First-principles data

Lu3Pd3Bi2As [P-62m] by PBEsol, quasi-harmonic to first order, at constant pressure, with the electrons' part, if any => isobaric heat capacity Cp at 300 K (PBEsol) 230.4 J/(mol K)
Mg2Rh [I4/mmm] by PBEsol, quasi-harmonic to first order, at constant pressure, with the electrons' part, if any => isobaric heat capacity Cp at 300 K (PBEsol) 69.6 J/(mol K)
KSbB2O6 [Cc] by PBEsol, quasi-harmonic to first order, at constant pressure, with the electrons' part, if any => isobaric heat capacity Cp at 300 K (PBEsol) 164 J/(mol K)
Ag2Al [Pnma] by PBEsol, quasi-harmonic to first order, at constant pressure, with the electrons' part, if any => isobaric heat capacity Cp at 300 K (PBEsol) 75.0 J/(mol K) [expt.: Ag2Al (P63/mmc): heat capacity 75.3 J/(mol K) (298 K)]